DFT results

Ti5O8 (P1) was studied in r2SCAN+U, where its E_above_hull equals 30 meV atom⁻¹ and its mass density equals 4.30 g/cm3.
hexagonal Sc₃Pd₃Al₂ (P6₃/mcm, No. 193) was studied in DFT (r2SCAN), where its L* (CIELAB colour) equals 79, its redness (a*) equals 0.00, its CIE 1976 b* coordinate equals 7 and its CIE 1976 a,b chroma equals 7.
cubic Sc₃Ir₄Zn (Im3̄m, No. 229) was studied in DFT (r2SCAN), where its mass density equals 12.81 g/cm3, its signed distance to the hull of all other phases (positive above) equals 14 meV atom⁻¹, its atomisation energy per atom equals 6.16 eV atom⁻¹ and its DOS at the Fermi level equals 0.32 per eV per atom.
Within hybrid DFT (HSE06), neodymium substituting for sodium in orthorhombic KNaTe (Pnma, No. 62) (remark: further charges may be stable; 4f levels left out) is found to have a (1+/2+) CTL above the VBM of 2.16 eV, a (1+/2+) CTL below the CBM of 0.73 eV, a (0/1+) CTL above the VBM of 2.86 eV and a (0/1+) CTL below the CBM of 0.03 eV.